DFT results

GGA-PBEsol predicts that orthorhombic ordered CdS$_{0.5}$Se$_{0.5}$ (No. 24) has a m$_h$* (harmonic average over directions) of 0.199 m_e.